formula, space group, system, theory, (2+/+) thermodynamic transition level above the valence band edge [eV], (2+/+) thermodynamic transition level below the conduction band edge [eV], (+/0) thermodynamic transition level above the valence band edge [eV], (+/0) thermodynamic transition level below the conduction band edge [eV], (0/2−) thermodynamic transition level above the valence band edge [eV], (0/2−) thermodynamic transition level below the conduction band edge [eV]
monoclinic Zn₂Ge₂AsP₃, "C2, #5", Ge-on-Zn antisite (Ge_Zn), r2SCAN with HSE06 band edges, 1.01, 0.79, 1.21, 0.58, 1.77, 0.03